Task: estimate the hybrid DFT (HSE06) result for Sr₃PbSeS₃ in Pm-3m.
Answer: computed VBM–CBM gap 1.99 eV

Task: estimate the DFT (LDA) result for NbW₃Ru₂C₃ in P3m1.
Answer: computed VBM–CBM gap 0.00 eV

Q: What does DFT (r2SCAN) give for Rb₂AuF₆ in C2/m?
A: The computed VBM–CBM gap is 1.17 eV.

Q: What does HSE06+D3 give for LiBe₅NOF₁₂ in P1?
A: The computed VBM–CBM gap is 4.56 eV.

Task: estimate the r2SCAN+U result for Sr₂FeSnO₆ in P4/mmm.
Answer: computed VBM–CBM gap 0.00 eV

Q: What does DFT-PBEsol give for AgAlSTe in C2 (C2-ordered)?
A: The computed VBM–CBM gap is 0.94 eV.

Q: What does vdW-DF-C09 give for PtNiGeSi in Pmn2₁?
A: The computed VBM–CBM gap is 0.00 eV.

Q: What does r2SCAN+rVV10 give for Zr₃GeO₈ in I-42m (under +2.25% shear between [001] and [110])?
A: The computed VBM–CBM gap is 4.58 eV.

Q: What does hybrid DFT (HSE06) give for ordered Cs₁.₅K₀.₅CdSn in Pm?
A: The computed VBM–CBM gap is 0.66 eV.

Task: estimate the G0W0 with spin-orbit coupling result for Pb₂YSbO₆ in C2/c.
Answer: computed VBM–CBM gap 4.08 eV

Q: What does r2SCAN+D3(BJ)-ATM give for Cs₅CuSbAs in R3m?
A: The computed VBM–CBM gap is 1.19 eV.

Task: estimate the HSE06+D3 result for trifluorosilane in Cmc2₁ (pressure: 4.5 GPa).
Answer: computed VBM–CBM gap 10.19 eV

Task: estimate the hybrid DFT (HSE06) result for Na₂HgGeS₄ in I-4.
Answer: computed VBM–CBM gap 2.94 eV

Experiment gives unstrained V3In (A15, Pm-3n) a band gap of 0 eV (a metal, no gap).
Q: What does DFT-PBEsol give for V₃In in P4/mmm (fixed Nb₃In cell)?
A: The computed VBM–CBM gap is 0.00 eV.

Q: What does rev-vdW-DF2 give for tungsten hexachloride in P-31m?
A: The computed VBM–CBM gap is 1.45 eV.

In experiments on V5O9 (P-1), the band gap is 0.2 eV.
Task: estimate the vdW-DF3-opt2 result for Magnéli phase V₅O₉.
Answer: computed VBM–CBM gap 0.00 eV

Task: estimate the DD-RSH-CAM result for InAlTe₃ in P2₁/m (under +1.2% shear between [010] and [001]).
Answer: computed VBM–CBM gap 1.37 eV

Q: What does hybrid DFT (HSE06) give for LiBr·H₂O in Cmcm?
A: The computed VBM–CBM gap is 5.73 eV.

Q: What does r2SCAN+rVV10 give for Bi₂ScS₄Br in C2/m?
A: The computed VBM–CBM gap is 2.15 eV.

Task: estimate the hybrid DFT (HSE06) result for RbLi7Si2O8 in C2/m.
Answer: computed VBM–CBM gap 6.71 eV

Q: What does DFT (r2SCAN) give for Ag₆BiAsO₈ in R3?
A: The computed VBM–CBM gap is 0.00 eV.

Task: estimate the M06-SX result for Hg2MnZnS2Se2 in P1 (+3% biaxial strain in the (001) plane).
Answer: computed VBM–CBM gap 1.36 eV

Task: estimate the hybrid DFT (HSE06) result for AgAu2GaTe4 in I-42m.
Answer: computed VBM–CBM gap 0.00 eV

Task: estimate the DFT (r2SCAN) result for LaMg₉Zn₃ in C2/m.
Answer: computed VBM–CBM gap 0.00 eV